DFT results

Li3BiO3 (space group P-1) | r2SCAN shifted to the HSE06 gap | refractive index at 589 nm (at 51° from b) 2.02 | refractive index at 589 nm (at 30° from a) 2.04 | refractive index at 589 nm (at 50° from b) 2.08